{"compound": "quaternary Heusler SnRhCoMn", "method": "DFT-r2SCAN", "shear modulus μ [GPa]": 75, "modulus of elasticity [GPa]": 196}